Calculated properties

HSE06+D3(BJ) predicts that tetragonal MnLaAs [P4/nmm] (remark: doubtful) has a unit cell volume (Z = 2) of 129.3 Å³.